[PBEsol] Cu₃Pb (R3̄m): cell volume (hexagonal axes, 36 atoms) = 546.1 Å³
[MACE-MPA-0 (machine-learned potential)] SrMn₂N₃ (Cmcm): cell volume = 325.7 Å³, number of atoms in the cell = 24, volume per atom = 13.57 Å³
[SevenNet-l3i5 (machine-learned potential)] RuCoSi₂Sb₂ (R3m): cell volume (hexagonal axes) = 311.1 Å³, number of formula units Z = 3
[PET-OMat-S (machine-learned potential)] zinc tin nitride (ZnSnN₂) (P3m1): cell volume = 56.17 Å³, number of atoms in the cell = 4
[r2SCAN+rVV10] Li₅ZnSnSb (R3m): cell volume (hexagonal axes) = 817.9 Å³, number of atoms in the cell = 48
[PBEsol] CeNi₂As₂ (I4/mmm): cell volume = 160.4 Å³, number of formula units Z = 2, volume per atom = 16.04 Å³
[LDA] Th2N2Te (I4/mmm): cell volume (10 atoms) = 209.7 Å³
[r2SCAN] ZnIn₆Al₂SnN₁₀ (P1): cell volume (20 atoms) = 279.6 Å³, volume per atom = 13.98 Å³
[MACE-MPA-0+D3(BJ) (machine-learned potential)] KBH₈O₇ (P1̄): cell volume (Z = 2) = 329.4 Å³
[PBEsol] Sr₄Pd₂LiCuAs₄ (Imm2): cell volume = 548.9 Å³, number of atoms in the cell = 24
[r2SCAN+rVV10] rock-salt zirconium mononitride (Fm3̄m): cell volume (8 atoms) = 96.10 Å³
[r2SCAN] KMg₃SbTe₂ (P6₃mc): cell volume = 464.1 Å³, number of formula units Z = 2
[r2SCAN+rVV10] NbTiGe (I4/mmm): cell volume (Z = 4) = 194.8 Å³, volume per atom = 16.24 Å³
[r2SCAN] Li₂PbSnO₄ (P6̄m2): cell volume (Z = 1) = 115.2 Å³
[MACE-MPA-0 (machine-learned potential)] Ta₂Ti₂CN (Pm): cell volume = 78.94 Å³, number of formula units Z = 1
[r2SCAN] RbAg₄Sb₂ (R3̄m): cell volume (hexagonal axes, Z = 3) = 551.2 Å³, volume per atom = 26.25 Å³